Formula, Space group, Case, Functional, Result, lab value
monoclinic H3OF, Cc, -, "PBEsol, harmonic", "ratio of upper to lower edge frequency of the lowest phonon band gap (PBEsol, 1 if no gap) 1.21; E_ZPE from PBEsol phonons 200.0 meV per atom; vibrational entropy at 298 K (PBEsol) 65.5 J/(mol K); harmonic C_v(298 K) from PBEsol 52.5 J/(mol K)", -
hcp ruthenium metal (Ru), P6_3/mmc, at a pressure of 3 GPa, PET-OMAD-S (machine-learned potential), lowest ω_opt(Γ) (< 0 if imaginary) 210.0 1/cm; linear CTE α_avg (300 K) 5.626 ×10⁻⁶ K⁻¹; linear thermal expansion coefficient perpendicular to the c axis at 300 K 3.962 ×10⁻⁶ K⁻¹; α_c at 300 K 8.955 ×10⁻⁶ K⁻¹; Grüneisen constant γ at 300 K 1.978; C_p(300 K) 23.11 J/(mol K), "Ru (P63/mmc) at ambient pressure: linear thermal expansion coefficient 6.4 10⁻⁶/K (298 K), linear thermal expansion coefficient 8.7 10⁻⁶/K (along c, 300 K); Ru (hcp, P63/mmc) at ambient pressure: linear thermal expansion coefficient 6.7 10⁻⁶/K (in the basal plane, 300 K), heat capacity 24.1 J/(mol K) (at 0 or 20 C, source inconsistent)"